DFT results

When CuLaOTe (P4/nmm) is calculated with MACE-MPA-0 (machine-learned potential), the unit cell volume is 163.8 Å³, the number of formula units Z is 2 and the volume per atom is 20.48 Å³.
When Hg3Se2Br2 (C2/m) is calculated with r²SCAN0, the unit cell volume (Z = 8) is 1683 Å³.
When SbAsSe3 (Pnma) is calculated with r²SCAN+rVV10, the unit cell volume is 516.4 Å³ and the number of atoms in the cell is 20.
When the osmium chloride OsCl5 (C2/m) is calculated with r²SCAN+rVV10, the unit cell volume is 582.5 Å³ and the number of formula units Z is 4.